Simulation summary

At the r2SCAN level, PtRh in I41/amd, No. 141 shows a unit-cell volume of 116.1 Å³ and a number of formula units Z of 4. At the r²SCAN+rVV10 level, tungsten(V) oxytrichloride (WOCl3) in C2/m, No. 12 shows a volume of the conventional unit cell (Z = 4) of 432.1 Å³ and a volume per atom of 21.61 Å³. According to r²SCAN+U, Mg2MoO4 in P4122 has a conventional cell volume of 315.3 Å³ and a number of formula units Z of 4. At the r²SCAN+D3(BJ) level, TiP-type hafnium monophosphide in P63/mmc, No. 194 shows a unit-cell volume (8 atoms) of 141.7 Å³ and a volume per atom of 17.72 Å³. According to PBEsol, Co2CuNi in I4/mmm, No. 139 has a cell volume V of 85.00 Å³, a number of formula units Z of 2 and a volume per atom of 10.63 Å³. At the r²SCAN0 level, zinc molybdenum oxide (ZnMoO4) in P-1, No. 2 shows a conventional cell volume of 511.2 Å³, a number of formula units Z of 6 and a volume per atom of 14.20 Å³. At the PBE level, Al2I7Rb in I41, No. 80 shows a unit cell volume (Z = 4) of 3682 Å³. At the PET-OMAD-S (machine-learned potential) level, Ga2NP in P-4m2, No. 115 shows a unit cell volume (Z = 1) of 61.41 Å³. According to PBEsol, BaSrIrMg in R3m has a unit-cell volume (hexagonal axes, 12 atoms) of 426.3 Å³. At the r2SCAN level, CF2N2Sr2 in P-3m1, No. 164 shows a volume of the conventional unit cell of 117.7 Å³ and a number of atoms in the cell of 7. At the PET-MAD-S 1.6 (machine-learned potential) level, NaPb in P4/mmm, No. 123 shows a unit cell volume of 55.36 Å³ and a number of formula units Z of 1. According to EAM (force field), AgPd4 in Immm, No. 71 has a cell volume V of 151.1 Å³ and a number of atoms in the cell of 10.